LuHI2 [R3m], temperature: 300, doping: 19 by r²SCAN's bands with HSE06's correction to the gap (with spin-orbit coupling) => theoretical signed energy gap E_g including SOC (negative for overlapping bands) 3.57 eV